Calculated properties

orthorhombic AgInSbS4 [Imma] | r²SCAN | enthalpy of formation -0.4 eV/atom
MnPtSe4 [C2/m] | r2SCAN+rVV10 | enthalpy of formation -0.5 eV/atom
orthorhombic Ca2PbSe3 [Immm] | r2SCAN+rVV10 | enthalpy of formation -1.8 eV/atom
monoclinic LiLuF4 (LuLF) [P2/c] | SevenNet-0+D3(BJ) (machine-learned potential) | enthalpy of formation -3.8 eV/atom
orthorhombic Ga2AlSb3 [C222] | PET-MAD-S 1.6+D3(BJ) (machine-learned potential) | enthalpy of formation -0.2 eV/atom
orthorhombic V2GaSn [Cmmm] | r²SCAN | enthalpy of formation -0.1 eV/atom
trigonal Gd2SiCl2 [P-3m1] | r2SCAN+rVV10 | enthalpy of formation -1.8 eV/atom
Ba6Ge25 clathrate | PBE+D3 | enthalpy of formation -0.3 eV/atom
hexagonal MgSnS2 [P63mc] | r2SCAN+rVV10 | enthalpy of formation -1.0 eV/atom
CdZnInOF5 [Pna21] | r2SCAN+rVV10 | enthalpy of formation -2.4 eV/atom
ScNiC2 [P4/nmm] | r²SCAN | enthalpy of formation -0.4 eV/atom
BSeF [P3m1] | r2SCAN+rVV10 | enthalpy of formation -1.4 eV/atom
rhombohedral BaSr2Al3Sn3H3 [R3] | rSCAN (remark: doubtful: it includes the strain energy of another functional's geometry) | enthalpy of formation -0.6 eV/atom
SiTe [Cmc21] | rev-vdW-DF2 | enthalpy of formation 0.0 eV/atom
Ba6PTe2I3 [C2/m] | r2SCAN+rVV10 | enthalpy of formation -1.8 eV/atom
monoclinic NdTaO4 (neodymium orthotantalate) [P2/c] | r²SCAN | enthalpy of formation -3.5 eV/atom
monoclinic LiSe8 [C2/m] | BEEF-vdW | enthalpy of formation -0.1 eV/atom
tetragonal MoRh6Sn [P4/mmm] | TPSS (remark: doubtful: it includes the strain energy of another functional's geometry) | enthalpy of formation -0.3 eV/atom
trigonal Al2NP [P3m1] | LDA (remark: doubtful: it includes the strain energy of another functional's geometry) | enthalpy of formation -0.8 eV/atom
cubic ordered Ga0.75Al0.25P [P-43m] | r2SCANh | enthalpy of formation -0.6 eV/atom
rhombohedral TiZrSnSe6 [R3] | PET-OMat-S (machine-learned potential) (remark: doubtful: it includes the strain energy of another functional's geometry) | enthalpy of formation -0.9 eV/atom
rhombohedral MgGa2Te4 [R-3m] | r2SCAN+rVV10 | enthalpy of formation -0.5 eV/atom
SrMgIn2I6 [R3] | r2SCAN+rVV10 | enthalpy of formation -1.1 eV/atom
triclinic AlGe5Bi2 [P1] | r2SCAN+rVV10 | enthalpy of formation 0.1 eV/atom
orthorhombic CrCl2 (chromous chloride) [Pnnm] | LDA | enthalpy of formation -1.0 eV/atom [measured: formation enthalpy -395.4 kJ/mol (orthorhombic, 298 K)]
rhombohedral BaTiP2 [R-3m] | r²SCAN | enthalpy of formation -1.1 eV/atom
orthorhombic Rb2Mn3S4 [Ibam] | r²SCAN | enthalpy of formation -1.3 eV/atom
cubic ZrTaC2 [Fd-3m] | r²SCAN | enthalpy of formation -0.9 eV/atom
monoclinic ZrMoO5 [C2/c] | r2SCANh | enthalpy of formation -2.7 eV/atom
tetragonal Sc4RuAg3 [P4/mmm] | r²SCAN | enthalpy of formation -0.4 eV/atom
cubic MgVRh2 [Fm-3m] | r²SCAN | enthalpy of formation -0.5 eV/atom
NiZnGe [P4/nmm] | r²SCAN | enthalpy of formation -0.2 eV/atom